DFT results

At the PBE level, ScReB2 in Pnma, No. 62 shows a volume of the conventional unit cell (Z = 4) of 184.6 Å³.
At the MACE-MPA-0 (machine-learned potential) level, MnCu4ZnIn2 in P4/mmm, No. 123 (remark: doubtful: it relaxed to a cell whose proportions differ from the given one's by over 8%) shows a conventional cell volume (Z = 1) of 120.8 Å³.
According to r2SCAN, Zn5O4 in P1, No. 1 has a cell volume V of 888.5 Å³, a number of formula units Z of 8 and a volume per atom of 12.34 Å³.
According to HSE06, L10 VRh has a unit cell volume (2 atoms) of 26.38 Å³.
At the r2SCAN level, NdScGe in I4/mmm shows a volume of the unit cell of 298.2 Å³ and a number of formula units Z of 4.
At the PBE level, Zn4S3Te in Cm shows a cell volume V of 358.2 Å³, a number of formula units Z of 2 and a volume per atom of 22.38 Å³.
According to PET-OMat-S (machine-learned potential), PtCu in C2/m, No. 12 has a conventional cell volume (Z = 4) of 111.3 Å³ and a volume per atom of 13.91 Å³.
At the r2SCAN level, TiVH4 in P4/mmm shows a unit cell volume of 41.22 Å³ and a number of atoms in the cell of 6.
According to PET-OMat-S (machine-learned potential), T′-phase lanthanum copper oxide has a cell volume V (14 atoms) of 203.9 Å³.
At the r2SCAN+D3(BJ) level, copper trifluoride in C2/m, No. 12 shows a unit cell volume of 192.2 Å³ and a number of atoms in the cell of 16.
At the r2SCAN level, ThFeB in I41md, No. 109 shows a unit cell volume (12 atoms) of 198.8 Å³.
At the r2SCAN+D3(BJ) level, V6MoW3 in Amm2 shows a volume of the unit cell of 279.0 Å³ and a number of formula units Z of 2.
At the HSE06 level, TaTi2MoCo2 in Fmm2, No. 42 shows a volume of the conventional unit cell (Z = 4) of 342.9 Å³.
At the PBE0 level, ordered K0.5Rb0.5Au in P4/mmm, No. 123 shows a conventional cell volume of 137.9 Å³, a number of atoms in the cell of 4 and a volume per atom of 34.47 Å³.
At the PBE level, ordered Hf0.5Zr0.5N in P4/mmm, No. 123 shows a volume of the unit cell (4 atoms) of 47.59 Å³.
According to r2SCAN, Na8Ba4Mg3Zn(PO4)8 in P-1, No. 2 has a unit cell volume of 678.7 Å³ and a number of formula units Z of 1.